DFT results

formula	space group	theory	E_hull [meV/atom]	cohesion energy [eV per atom]	N(EF) [per eV per atom]	bare Sommerfeld coefficient [mJ/(mol K²)]	ρ_calc [g cm⁻³]
LaAg2GaAl	P4/nmm	r2SCAN meta-GGA	74	3.61	0.59	6.90	7.03